We ran r²SCAN+rVV10 on ZrSSe in P-3m1 and found that its conventional cell volume (Z = 2) is 145.3 Å³ and its volume per atom is 24.22 Å³. When cubic cesium potassium antimonide is calculated with DFT-HSE06, the volume of the conventional unit cell is 652.8 Å³ and the number of formula units Z is 4.